compound	symmetry	case	experiment	theory	remark	result
Sn₃TeSe₂	Immm	-	-	r2SCAN+rVV10	-	interband contribution to ε_2 at 0.5 eV 17; interband contribution to ε_2 at 0.75 eV 18; interband contribution to ε_2 at 1 eV 31; interband contribution to ε_2 at 1.25 eV 38; interband contribution to ε_2 at 1.5 eV 45; interband contribution to ε_2 at 2 eV 47
AgMoO₂(AsO₄)	P2₁2₁2₁	-	-	r2SCAN	-	electron effective mass 2.10 m0
SnMoO₄	I4₁md	neutral missing Sn atom, Sn-rich	-	r2SCAN	-	unrelaxed E_form 6.57 eV; variation of the total magnetic moment -4 μB
Sc₆CS₅	C2/m	-	-	r2SCAN	-	interband contribution to ε_2 at 3 eV 4.1; interband contribution to ε_2 at 5 eV 8.3
CaPdSi3	I4mm	-	-	r2SCAN	-	Pd quadrupolar coupling constant C_Q (absolute value) 63.6 MHz; highest ν_NQR(Pd) 19.1 MHz
NiIr₄ZnGa₂	P4/mmm	-	-	r2SCAN	-	average interband contribution to Im(ε) in the 800–2500 nm range 26
UCr6P4	Pmmn	-	-	r2SCAN	-	volume 14 Å³ per atom
CrPd2Pt9	P4/mmm	-	-	r2SCAN	-	average Bader volume per Cr atom 9.2 Å^3; average Bader volume per Pd atom 13.6 Å^3; average Bader volume per Pt atom 16.0 Å^3
C₇H₅ClN₂O₃	P2₁/c	-	-	r2SCAN+rVV10 shifted to the HSE06 gap	-	long-wavelength limit of the optical refractive index n_∞ 1.85; optical dielectric constant 3.43; 589 nm refractive index 1.93; double refraction at long wavelengths 0.311; optical birefringence at 589 nm 0.360; V-number 14
NiPd₃Sb₁₂	R3̄	-	-	r2SCAN+rVV10	-	free-carrier plasma frequency 3.57 eV; Fermi velocity v_F (rms) 4.71 ×10⁵ m/s; ρλ 19.5 ×10⁻¹⁶ Ω m²; minimum plasma frequency 3.48 eV; ħω_p (max) 3.62 eV; ρλ product along the best axis 19.2 ×10⁻¹⁶ Ω m²
Fe5Ti3O12	P1	-	-	r2SCAN+U shifted to the HSE06 gap	-	refractive index at 589 nm in a direction 33° from the a axis 2.51; refractive index at 589 nm nearly normal to the ab plane 2.65; index of refraction at 589 nm along a principal axis tilted 39° from b 2.68
Co₂Ni₅	C2/c	-	-	r2SCAN	-	electric field gradient (EFG) V_zz at cobalt nuclei -0.59 ×10²¹ V/m²; EFG asymmetry parameter η at the Co site 0.51; Co quadrupolar coupling constant C_Q (absolute value) 5.96 MHz; highest ν_NQR(Co) 1.24 MHz
Rh₂ZrSb	P6₃/mmc	-	-	r2SCAN	-	enthalpy of formation -0.8 eV atom⁻¹
KInSe₂	I4̄m2	-	-	r2SCAN	-	hole effective mass (harmonic mean over directions) 1.006 m0
Ru₉Zn₇Sb₈	Fm3̄m	-	-	r2SCAN	-	position of the reflectivity dip 740 nm; reflectance at the dip minimum 38 %
LaPd₂Sn₂	P4/nmm	-	-	r2SCAN	-	calculated E_gap 0.0 eV
C₁₈H₁₆N₂	P1̄	-	-	r2SCAN+rVV10	-	DOS effective mass m_d* of the conduction band 3.2 m0; effective DOS N_c (T = 300 K) 1.4e+20 cm^-3; energy offset of the second conduction band from the first 0.16 eV; effective mass (holes) 4.7 m0; hole density-of-states effective mass 6.4 m0; effective density of states in the valence band at room temperature 4e+20 cm^-3
BaNiAtO₆	C2	-	-	r2SCAN+U	-	magnetic moment per atom 0.1 μB per atom
SrAu₂	Imma	-	-	r2SCAN	-	relative increase in electrical resistivity with temperature at room temperature 0.34 % per K; 77 K resistivity 3.6 μΩ·cm; ρ_wire (8 nm, 300 K, best of three axes) 27 μΩ·cm; current-weighted electron mean free path at room temperature 13 nm; Drude scattering time τ at room temperature 14 fs; Wiedemann–Franz electronic thermal conductivity at room temperature 47 W/mK
TiO₂	C2/c	-	TiO2 (phase not stated): formation enthalpy -944.7 kJ/mol (298 K)	r2SCAN	-	enthalpy of formation -3.2 eV atom⁻¹
WFe₅	P6̄2m	-	-	HSE06	-	volume 11 Å³ per atom
CaYPt₂	Pmn2₁	-	-	r2SCAN	-	calculated E_g^SOC 0.00 eV
CuPSe₃	P4₂/mnm	-	-	r2SCAN shifted to the HSE06 gap	-	calculated onset–gap separation (E_onset − E_gap) 0.11 eV; energy at which direct absorption first reaches 10 per micrometre 1.84 eV; direct optical absorption coefficient α at λ = 589 nm 15 per μm; ideal solar conversion efficiency of a 0.5 micron thick PV cell without phonon-assisted absorption 28.2 %
CoAgAl₂	Fm3̄m	at a pressure of 10 GPa	-	LDA	-	D(E) averaged from about 0.2 eV below to about 0.2 eV above E_F 0.539 states/eV per atom; average Fermi velocity 5.490 10⁵ m/s
K₂Na₂CdSbAs	R3m	-	-	r2SCAN	-	magnetic moment per atom 0.0 μB per atom
TbIn₃F₆	R3	-	-	DD-r2SCANH	4f levels left out	bandgap difference (lowest direct − fundamental, DD-r2SCANH) 0.60 eV
Ge₇Si₆C	R3m	at a pressure of 4 GPa	-	MACE-MPA-0 (machine-learned potential)	-	volume 20 Å³ per atom
PdGeF₆	P3̄1c	-	-	r2SCAN	-	average Pd vibrational frequency ω_av 155 1/cm; average Ge vibrational frequency ω_av 309 1/cm; average F vibrational frequency ω_av 338 1/cm
Sr2CaAg2Al7	R-3m	-	-	r2SCAN	-	worst-axis ρ_0λ 22.2 ×10⁻¹⁶ Ω m²
KTl₂UI₆	R3	-	-	r2SCAN+U	-	square root of the per-axis mean-square displacement (MSD) of K at 298 K 0.239 Å; square root of the per-axis mean-square displacement (MSD) of Tl at 298 K 0.251 Å; square root of the per-axis mean-square displacement (MSD) of U at 298 K 0.191 Å; square root of the per-axis mean-square displacement (MSD) of I at 298 K 0.257 Å
C₁₂H₁₆O₃S	P2₁	-	-	r2SCAN+SOC	-	valence-band spin-splitting energy 0.00 meV; spin-orbit-induced spin splitting in the conduction band 0.00 meV
Pd8Zn2Si	Immm	-	-	r2SCAN	-	electric field gradient (EFG) V_zz at zinc nuclei -1.03 ×10²¹ V/m²; EFG asymmetry parameter η at the Zn site 0.13; Zn quadrupolar coupling constant C_Q (absolute value) 3.03 MHz; highest ν_NQR(Zn) 0.906 MHz; electric field gradient (EFG) V_zz at silicon nuclei 3.97 ×10²¹ V/m²; EFG asymmetry parameter η at the Si site 0.24